Compound; Space group; Functional; Result
SrNiSO6; P312; r2SCAN+rVV10; "conventional cell volume 101.8 Å³; number of atoms in the cell 9"
BaMg₆Zn₂; P4/mmm; r2SCAN; volume of the conventional unit cell (9 atoms) 220.1 Å³
Br₆Cs₂CuIn; I4/mmm; HSEsol; "volume of the conventional unit cell 629.2 Å³; number of formula units Z 2"
MnRb₂Se₄Sn; Fddd; r2SCAN+rVV10; "unit cell volume (Z = 8) 2081 Å³; volume per atom 32.51 Å³"
NbInF3; Pm-3m; r2SCAN; unit cell volume (5 atoms) 79.24 Å³
CaLu₂Se₄; Pnma; r2SCAN; "volume of the conventional unit cell 722.7 Å³; number of atoms in the cell 28"
CoNZr₃; Cmcm; r2SCAN; "cell volume (20 atoms) 323.6 Å³; volume per atom 16.18 Å³"
AuCa₆Ga; C2/m; PET-OMAD-S (machine-learned potential); "unit-cell volume (16 atoms) 507.8 Å³; volume per atom 31.74 Å³"